Computed values

## BiIrS [P2₁/c, #14]
DFT-r2SCAN results
electric field gradient Vzz at Bi: 94.5 ×10²¹ V/m²
Bi quadrupolar asymmetry parameter ηQ: 0.16
magnitude of CQ(Bi): 965 MHz
highest Bi NQR frequency: 160 MHz
electric field gradient Vzz at S: -2.86 ×10²¹ V/m²
S quadrupolar asymmetry parameter ηQ: 0.36

## NaLaScSbO₆ [Pc, #7]
DFT-r2SCAN results
electric field gradient Vzz at Sb: -0.92 ×10²¹ V/m²
Sb quadrupolar asymmetry parameter ηQ: 0.89
magnitude of CQ(Sb): 12.1 MHz
highest Sb NQR frequency: 3.25 MHz

## LaCo₂PN [Cmcm, #63]
DFT-r2SCAN results
electric field gradient Vzz at La: 10.9 ×10²¹ V/m²
La quadrupolar asymmetry parameter ηQ: 0.97
magnitude of CQ(La): 54.1 MHz
highest La NQR frequency: 10.4 MHz
electric field gradient Vzz at Co: 3.53 ×10²¹ V/m²
Co quadrupolar asymmetry parameter ηQ: 0.47

## La4MnZn [C2/m]
DFT-r2SCAN results
electric field gradient Vzz at Mn: 1.68 ×10²¹ V/m²
Mn quadrupolar asymmetry parameter ηQ: 0.62
magnitude of CQ(Mn): 13.4 MHz
highest Mn NQR frequency: 3.77 MHz
electric field gradient Vzz at Zn: 1.83 ×10²¹ V/m²
Zn quadrupolar asymmetry parameter ηQ: 0.36

## BaGdAgSe₃ [Cmcm, #63]
r²SCAN+rVV10 results
electric field gradient Vzz at Ag: -2.25 ×10²¹ V/m²
Ag quadrupolar asymmetry parameter ηQ: 1
electric field gradient Vzz at Ba: -1.07 ×10²¹ V/m²
Ba quadrupolar asymmetry parameter ηQ: 0.37
magnitude of CQ(Ba): 6.12 MHz
highest Ba NQR frequency: 3.13 MHz

## Rb3NaRu2O8 [P-3m1]
DFT-r2SCAN results
electric field gradient Vzz at Na: -0.42 ×10²¹ V/m²
Na quadrupolar asymmetry parameter ηQ: 0.00
magnitude of CQ(Na): 1.06 MHz
highest Na NQR frequency: 0.531 MHz
electric field gradient Vzz at Ru: 1.22 ×10²¹ V/m²
Ru quadrupolar asymmetry parameter ηQ: 0.01

## BaSbO3 [R-3]
DFT-r2SCAN results
electric field gradient Vzz at Ba: 1.32 ×10²¹ V/m²
Ba quadrupolar asymmetry parameter ηQ: 0.00
magnitude of CQ(Ba): 7.53 MHz
highest Ba NQR frequency: 3.76 MHz
electric field gradient Vzz at O: 9.98 ×10²¹ V/m²
O quadrupolar asymmetry parameter ηQ: 0.02

## LaSb₃O₉ [Cmcm, #63]
DFT-r2SCAN results
electric field gradient Vzz at La: -32.9 ×10²¹ V/m²
La quadrupolar asymmetry parameter ηQ: 0.79
magnitude of CQ(La): 164 MHz
highest La NQR frequency: 32.8 MHz

## maleevite (BaSi₂B₂O₈)
DFT-r2SCAN results
electric field gradient Vzz at B: -0.34 ×10²¹ V/m²
B quadrupolar asymmetry parameter ηQ: 0.62
magnitude of CQ(B): 0.336 MHz
highest B NQR frequency: 0.179 MHz

## CrB₃ [R-3m, #166]
DFT-r2SCAN results
electric field gradient Vzz at Cr: -0.075 ×10²¹ V/m²
Cr quadrupolar asymmetry parameter ηQ: 0.00
magnitude of CQ(Cr): 0.270 MHz
highest Cr NQR frequency: 0.135 MHz
electric field gradient Vzz at B: 0.94 ×10²¹ V/m²
B quadrupolar asymmetry parameter ηQ: 0.17

## Y₂NbRu₅Si₂ [P4/mbm, #127]
DFT-r2SCAN results
electric field gradient Vzz at Y: 9.00 ×10²¹ V/m²
Y quadrupolar asymmetry parameter ηQ: 0.58
electric field gradient Vzz at Nb: -1.76 ×10²¹ V/m²
Nb quadrupolar asymmetry parameter ηQ: 0.00
magnitude of CQ(Nb): 13.6 MHz
highest Nb NQR frequency: 2.26 MHz

## C9H3Cl2NO2S [C2/c]
r²SCAN+rVV10 results
electric field gradient Vzz at N: -8.51 ×10²¹ V/m²
N quadrupolar asymmetry parameter ηQ: 0.10
magnitude of CQ(N): 4.21 MHz
highest N NQR frequency: 3.25 MHz
electric field gradient Vzz at S: 17.4 ×10²¹ V/m²
S quadrupolar asymmetry parameter ηQ: 0.71

## Mg₂Ir₃Ga₂ [R-3m, #166]
DFT-r2SCAN results
electric field gradient Vzz at Mg: -1.52 ×10²¹ V/m²
Mg quadrupolar asymmetry parameter ηQ: 0.00
magnitude of CQ(Mg): 7.29 MHz
highest Mg NQR frequency: 2.19 MHz
electric field gradient Vzz at Ga: 8.09 ×10²¹ V/m²
Ga quadrupolar asymmetry parameter ηQ: 0.00

## VFe₃As₄ [Pm, #6]
DFT-r2SCAN results
electric field gradient Vzz at V: -2.35 ×10²¹ V/m²
V quadrupolar asymmetry parameter ηQ: 0.86
magnitude of CQ(V): 2.96 MHz
highest V NQR frequency: 0.584 MHz

## CsNa₂CuCl₄ [Cmcm, #63]
r²SCAN+rVV10 results
electric field gradient Vzz at Cs: 5.84 ×10²¹ V/m²
Cs quadrupolar asymmetry parameter ηQ: 0.53
magnitude of CQ(Cs): 0.484 MHz
highest Cs NQR frequency: 0.101 MHz
electric field gradient Vzz at Na: 0.32 ×10²¹ V/m²
Na quadrupolar asymmetry parameter ηQ: 0.16

## Li₃ZnGa [P2₁/m, #11]
DFT-r2SCAN results
electric field gradient Vzz at Zn: 2.76 ×10²¹ V/m²
Zn quadrupolar asymmetry parameter ηQ: 0.48
magnitude of CQ(Zn): 8.15 MHz
highest Zn NQR frequency: 2.35 MHz
electric field gradient Vzz at Ga: 1.41 ×10²¹ V/m²
Ga quadrupolar asymmetry parameter ηQ: 0.40

## C₆H₁₅BaO₁₃P₃ [P-1, #2]
r²SCAN+rVV10 results
electric field gradient Vzz at Ba: 4.98 ×10²¹ V/m²
Ba quadrupolar asymmetry parameter ηQ: 0.99
magnitude of CQ(Ba): 28.4 MHz
highest Ba NQR frequency: 16.3 MHz

## BaIr2SnSb [P21/m]
DFT-r2SCAN results
electric field gradient Vzz at Sb: 9.00 ×10²¹ V/m²
Sb quadrupolar asymmetry parameter ηQ: 0.28
magnitude of CQ(Sb): 118 MHz
highest Sb NQR frequency: 34.9 MHz

## Ba2AgAu [Pmc21]
DFT-r2SCAN results
electric field gradient Vzz at Ag: 6.00 ×10²¹ V/m²
Ag quadrupolar asymmetry parameter ηQ: 0.79

## Y3GaSi3 [Imm2]
DFT-r2SCAN results
electric field gradient Vzz at Ga: -1.20 ×10²¹ V/m²
Ga quadrupolar asymmetry parameter ηQ: 0.13
magnitude of CQ(Ga): 4.95 MHz
highest Ga NQR frequency: 2.48 MHz

## CaMg6In6 [Immm]
DFT-r2SCAN results
electric field gradient Vzz at Ca: -0.58 ×10²¹ V/m²
Ca quadrupolar asymmetry parameter ηQ: 0.94
magnitude of CQ(Ca): 0.572 MHz
highest Ca NQR frequency: 0.111 MHz

## Ti₃Mn₂Co [P4/mmm, #123]
DFT-r2SCAN results
electric field gradient Vzz at Mn: 0.97 ×10²¹ V/m²
Mn quadrupolar asymmetry parameter ηQ: 0.00
magnitude of CQ(Mn): 7.75 MHz
highest Mn NQR frequency: 2.32 MHz
electric field gradient Vzz at Co: -2.38 ×10²¹ V/m²
Co quadrupolar asymmetry parameter ηQ: 0.00

## Pd₇Au₃Zn₂ [Fmmm, #69]
DFT-r2SCAN results
electric field gradient Vzz at Zn: -1.00 ×10²¹ V/m²
Zn quadrupolar asymmetry parameter ηQ: 0.20
magnitude of CQ(Zn): 2.95 MHz
highest Zn NQR frequency: 0.878 MHz

## Mg₃Ni₂In₄ [C2/m, #12]
DFT-r2SCAN results
electric field gradient Vzz at Ni: -2.71 ×10²¹ V/m²
Ni quadrupolar asymmetry parameter ηQ: 0.54
magnitude of CQ(Ni): 10.6 MHz
highest Ni NQR frequency: 5.56 MHz